At the HSE06 hybrid DFT level, a S-for-N substitution (S$_\text{N}$) in SiN$_{1.333}$ glass (average over sites) (remark: this method failed its lab check in oxides; a learned potential made the glass; only 3 of 6 sites gave a value) shows an effective Hubbard U in charge state 0 of 0.14 eV.
At the HSE06 hybrid DFT level, Au at an interstitial site (Au$_\text{i}$) in InGaZnO$_4$ glass (average over sites) (remark: this method failed its lab check; a learned potential made the glass) shows an effective Hubbard U in charge state +2 of -0.50 eV, an effective Hubbard U in charge state +1 of 2.35 eV and an effective Hubbard U in charge state 0 of -1.06 eV.